Calculated properties

- Ni₃Cu₂Al₂ in No. 12: r2SCAN real dielectric function ε_1(633 nm) -9.7, Im(ε) at 633 nm 16
- Sr2MgPt3Sb4 in P-4m2: r2SCAN real dielectric function ε_1(633 nm) 1.9, Im(ε) at 633 nm 8.1
- RaNb5O8 in P4/m: r2SCAN real dielectric function ε_1(633 nm) 10, Im(ε) at 633 nm 13
- Y₂Bi₂O in No. 12: r²SCAN+rVV10 real dielectric function ε_1(633 nm) 7.7, Im(ε) at 633 nm 13
- Sr2CaLaO4 in P2/m: r2SCAN real dielectric function ε_1(633 nm) 0.14, Im(ε) at 633 nm 0.52
- HfV₃C₂As₂ in No. 156: r2SCAN real dielectric function ε_1(633 nm) -1.4, Im(ε) at 633 nm 19
- TiPd₁₄Sn in No. 123: r2SCAN real dielectric function ε_1(633 nm) -13, Im(ε) at 633 nm 25
- Pd₆Cu₂Ga in No. 69: r2SCAN real dielectric function ε_1(633 nm) -8.9, Im(ε) at 633 nm 16
- Ti₂SnC MAX phase: r2SCAN real dielectric function ε_1(633 nm) 6.0, Im(ε) at 633 nm 18
- Ba₂Au₂Al₆Ge₃ in No. 107: r2SCAN real dielectric function ε_1(633 nm) 12, Im(ε) at 633 nm 16
- HfZr₂In in No. 123: r2SCAN real dielectric function ε_1(633 nm) 0.00, Im(ε) at 633 nm 22
- HfFe4Ga in F-43m: r2SCAN real dielectric function ε_1(633 nm) 1.1, Im(ε) at 633 nm 23
- YNiRu₂Ga₄ in No. 166: r2SCAN real dielectric function ε_1(633 nm) -3.1, Im(ε) at 633 nm 18
- Hf₂FeCo₃ in No. 166: r2SCAN real dielectric function ε_1(633 nm) -0.22, Im(ε) at 633 nm 32
- LaY₂Mg₃Ir₂Pt in No. 38: r2SCAN real dielectric function ε_1(633 nm) -3.1, Im(ε) at 633 nm 20
- Sc₆MgAl in No. 123: r2SCAN real dielectric function ε_1(633 nm) -6.5, Im(ε) at 633 nm 14
- Sr₂LaCu₆ in No. 191: r2SCAN real dielectric function ε_1(633 nm) -7.7, Im(ε) at 633 nm 11
- Zr₂ZnGa₂ in No. 12: r2SCAN real dielectric function ε_1(633 nm) 3.5, Im(ε) at 633 nm 19
- AgAu₂ in No. 141: r2SCAN real dielectric function ε_1(633 nm) -14, Im(ε) at 633 nm 2.1
- ScMgHfFe in No. 99: r2SCAN real dielectric function ε_1(633 nm) 0.41, Im(ε) at 633 nm 20
- Pd₃Se₄ in No. 166: r²SCAN+rVV10 real dielectric function ε_1(633 nm) -17, Im(ε) at 633 nm 21
- La₂CuZn₅ in No. 63: r2SCAN real dielectric function ε_1(633 nm) -7.3, Im(ε) at 633 nm 16
- RuRhInSn in Pmmm: r2SCAN real dielectric function ε_1(633 nm) 2.5, Im(ε) at 633 nm 19
- BaSr in No. 65: r2SCAN real dielectric function ε_1(633 nm) -5.2, Im(ε) at 633 nm 7.1